Sr4CoNbO8 (strontium cobalt niobium oxide) (space group Cmmm, #65), at 600 K / r2SCAN+U / median MFP of heat-carrying phonons: 23 nm / median heat-carrier speed: 3.4 km s⁻¹ / median heat-carrier lifetime: 5.0 ps
Sr2Pt5Ge4 (strontium platinum germanide) (space group Fmmm, #69) / r2SCAN / R(450 nm): 43 % / R(550 nm): 48 % / R(633 nm): 53 % / R(650 nm): 53 %
B2 CsCl / r2SCAN+rVV10 / average on-site IFC (Cs): 31 N/m / average on-site IFC (Cl): 30 N/m
BSe (space group R-3m, #166) / r2SCAN+rVV10 / m* of holes parallel to the (001) plane: 1.3 mₑ / c-axis hole mass mh,c: 0.25 mₑ
AsSe2 (space group C2/m, #12) / r2SCAN+rVV10 / density: 5.04 g/cm³
Bi6CdNb3O18 (space group P1) / r2SCAN / Nb 4d orbital occupancy per atom: 2.5 / Nb 4d-band center vs. VBM (occupied states): -3.84 eV / O 2p orbital occupancy per atom: 4.9 / O 2p-band center vs. VBM (occupied states): -2.52 eV
intermetallic Fe6GaAl (space group P4/mmm, #123) / r2SCAN / net magnetization: 1.81 μ_B/atom
C17H19NO2 (space group P2_1, #4) / HSE06 / calculated energy gap: 3.78 eV
intermetallic RuAg2Zn5 (space group I4/mmm, #139) / r2SCAN / distance between the nearest ruthenium and zinc atoms: 2.64 Å / shortest Zn–Zn distance: 2.64 Å / distance between the nearest silver and zinc atoms: 2.71 Å
non-crystalline ZrO2, point defect Os_{Zr}, mean over sites / HSE06 (remark: this method failed its lab check; a learned potential made the glass) / effective Hubbard U in charge state +1: 1.03 eV / effective Hubbard U in charge state 0: 0.67 eV / effective Hubbard U in charge state -1: 0.55 eV
Cd3Hg2S2Te3 (space group R3m), (11-20) surface, 8.8 Å film / r2SCAN+D3(BJ) / surface energy γ: 0.29 J m-2
Ga3Al3P2Sb4 (space group P3m1, #156), +1.5% uniaxial strain along [11-20] / GAM / lowest zone-center optical phonon frequency (negative if imaginary): 32.90 cm^-1